{"formula": "SnAuZnLi", "sg": "F-43m", "xc": "PBEsol", "unit cell volume (Z = 4) [Å³]": 274.9}
{"formula": "Ba₂H₂AtCl", "sg": "P4mm", "xc": "r2SCAN", "unit cell volume [Å³]": 170.7, "number of formula units Z": 1}
{"formula": "SnMgO₂", "sg": "P4mm", "xc": "PBE+D3(BJ)", "unit cell volume (4 atoms) [Å³]": 68.39, "volume per atom [Å³]": 17.10}
{"formula": "Tl₂PBi", "sg": "I-42d", "xc": "r2SCAN", "unit cell volume [Å³]": 539.8, "number of atoms in the cell": 16}
{"formula": "AlRb₃F₆", "sg": "Fm-3m", "xc": "PBE", "unit cell volume (Z = 4) [Å³]": 736.4, "volume per atom [Å³]": 18.41}
{"formula": "CdCaO₂", "sg": "P4/nmm", "xc": "SevenNet-l3i5 (machine-learned potential)", "unit cell volume (Z = 2) [Å³]": 111.1}
{"formula": "LiCuSc2Se4", "sg": "I-42m", "xc": "PBEsol", "unit cell volume (16 atoms) [Å³]": 391.6}
{"formula": "AlNi₄Sc", "sg": "Cmmm", "xc": "r2SCAN", "unit cell volume [Å³]": 156.0, "number of atoms in the cell": 12, "volume per atom [Å³]": 13.00}
{"formula": "Al₅AgCu₄", "sg": "P4/mmm", "xc": "PBEsol", "unit cell volume [Å³]": 136.7, "number of atoms in the cell": 10}
{"formula": "rock-salt zirconium nitride", "sg": "Fm-3m", "xc": "r2SCAN", "unit cell volume [Å³]": 96.45, "number of atoms in the cell": 8}
{"formula": "In₃Rh₂Sb", "sg": "I-4m2", "xc": "r2SCAN", "unit cell volume [Å³]": 253.7, "number of formula units Z": 2, "volume per atom [Å³]": 21.14}
{"formula": "MnB2", "sg": "P6/mmm", "xc": "PBE", "remark": "not the ground state", "unit cell volume [Å³]": 22.64, "number of formula units Z": 1}
{"formula": "Cu₃Co₂", "sg": "Immm", "xc": "PBEsol", "unit cell volume [Å³]": 109.3, "number of formula units Z": 2}
{"formula": "Sn₂CdZnO₆", "sg": "R3", "xc": "MACE-MPA-0 (machine-learned potential)", "unit cell volume (hexagonal axes) [Å³]": 369.3, "number of formula units Z": 3}
{"formula": "NbTaN₂", "sg": "Imm2", "xc": "PET-OMat-S (machine-learned potential)", "unit cell volume [Å³]": 88.28, "number of formula units Z": 2}
{"formula": "In", "sg": "I4/mmm", "xc": "SevenNet-l3i5 (machine-learned potential)", "unit cell volume [Å³]": 55.36, "number of atoms in the cell": 2}
{"formula": "Mg4ZnS4Se", "sg": "R3m", "xc": "PBEsol", "unit cell volume (hexagonal axes) [Å³]": 675.8, "number of atoms in the cell": 30, "volume per atom [Å³]": 22.53}
{"formula": "Cr4AlN3", "sg": "P63/mmc", "xc": "PBEsol", "unit cell volume (Z = 2) [Å³]": 154.5}
{"formula": "B3 magnesium telluride", "xc": "r2SCAN", "unit cell volume (8 atoms) [Å³]": 269.8}
{"formula": "AlAg₇", "sg": "Fm-3m", "xc": "HSE06", "unit cell volume [Å³]": 553.9, "number of formula units Z": 4}
{"formula": "CoIr3Ge4", "sg": "Pm", "xc": "PET-OMat-S (machine-learned potential)", "unit cell volume (Z = 1) [Å³]": 123.5}
{"formula": "BeCaO₄", "sg": "P2₁/c", "xc": "MACE-MPA-0+D3(BJ) (machine-learned potential)", "unit cell volume [Å³]": 115.7, "number of formula units Z": 2}
{"formula": "Y₈P₃Te₄S", "sg": "R-3m", "xc": "r2SCAN+rVV10", "unit cell volume (hexagonal axes) [Å³]": 1222, "number of atoms in the cell": 48}
{"formula": "Co₃FeY₂Si₄", "sg": "C222", "xc": "r2SCAN", "unit cell volume (Z = 2) [Å³]": 290.0}